Computed values

| Formula | Space group | Theory | Remark | Result |
|---|---|---|---|---|
| LuCuCl₄ | I4₁/a | r2SCAN+rVV10 | - | unit cell volume 503.5 Å³; number of formula units Z 4 |
| PtPdTe₂Se₂ | Pm | PBE+D3(BJ) | - | unit cell volume (6 atoms) 129.2 Å³ |
| LaAgOS | P4/nmm | MACE-MPA-0 (machine-learned potential) | - | unit cell volume (Z = 2) 150.0 Å³ |
| antiperovskite Tm₃InN | - | r2SCAN+rVV10 | - | unit cell volume 102.7 Å³; number of atoms in the cell 5 |
| YRu₂Ga₂C | P4/mmm | r²SCAN | - | unit cell volume (6 atoms) 91.38 Å³ |
| ErY₃Cu₄Ge₄ | P6₃mc | r²SCAN | - | unit cell volume 454.6 Å³; number of atoms in the cell 24 |
| LiSc | P4/mmm | WC | - | unit cell volume (2 atoms) 43.01 Å³ |
| FePt₂Ni | I4̄m2 | r2SCAN+rVV10 | - | unit cell volume (8 atoms) 107.2 Å³ |
| AlGaO3 | R32 | LDA | - | unit cell volume (hexagonal axes, 30 atoms) 269.0 Å³ |
| Ir₅Ni | P4/mmm | PET-OMat-S (machine-learned potential) | - | unit cell volume (Z = 1) 83.55 Å³ |
| TiTa3O6 | R-3 | r2SCAN+U | - | unit cell volume (hexagonal axes) 781.8 Å³; number of formula units Z 6 |
| CuAl | P4/mmm | GGA-PBEsol | - | unit cell volume 25.92 Å³; number of formula units Z 1 |
| LaRuGe₃ | I4mm | GGA-PBEsol | - | unit cell volume 194.7 Å³; number of formula units Z 2 |
| CuF3 | P6322 | HISS | - | unit cell volume 86.24 Å³; number of formula units Z 2 |
| B₂CSe | I4̄2d | GGA-PBEsol | - | unit cell volume (16 atoms) 155.4 Å³ |
| CsNO₂ | Imm2 | MACE-MPA-0 (machine-learned potential) | doubtful: it relaxed to a cell whose proportions differ from the given one's by over 8% | unit cell volume 203.2 Å³; number of atoms in the cell 8 |